Simulation summary

Task: estimate the HSE12s+SOC result for Cu5Sn (P2/m, #10).
Answer: cell volume (Z = 1) 82.42 Å³ and volume per atom 13.74 Å³

Task: estimate the r2SCAN+D4 result for (C3NSCl3)2(Cl2) (P-1).
Answer: cell volume 378.9 Å³ and number of formula units Z 1

Task: estimate the r²SCAN result for Ag2Fe2SeS3 (P21, #4).
Answer: cell volume 345.9 Å³ and number of atoms in the cell 16

Task: estimate the r²SCAN result for CuAlTe2 (copper aluminium ditelluride) (I-42d, #122).
Answer: cell volume 438.2 Å³ and number of formula units Z 4

Q: What does r²SCAN give for RbAg2Be2F7 (R32, #155)?
A: The cell volume (hexagonal axes, Z = 3) is 533.5 Å³ and the volume per atom is 14.82 Å³.

Task: estimate the rigid-ion Morse (force field) result for Ruddlesden-Popper Sr2TiO4 (I4/mmm).
Answer: cell volume 193.8 Å³ and number of atoms in the cell 14

Q: What does r²SCAN give for Mg2TaN3 (Cmc21, #36)?
A: The cell volume is 316.3 Å³ and the number of atoms in the cell is 24.

Q: What does PBEsol give for La2Rh3Cd (R-3m)?
A: The cell volume (hexagonal axes, 18 atoms) is 350.2 Å³.